First-principles data

amorphous 50Sc$_{2}$O$_{3}$-50Ta$_{2}$O$_{5}$ (mol%) was studied in r²SCAN+rVV10 (remark: a learned potential made the glass), where its vibrational entropy at 300 K equals 2.26 k_B per atom and its zero-point energy equals 71.2 meV per atom. Within r²SCAN+rVV10, amorphous Si60La24B16 oxide (remark: a learned potential made the glass) is found to have a vibrational entropy at 300 K of 2.01 k_B per atom and a zero-point energy of 96.5 meV per atom.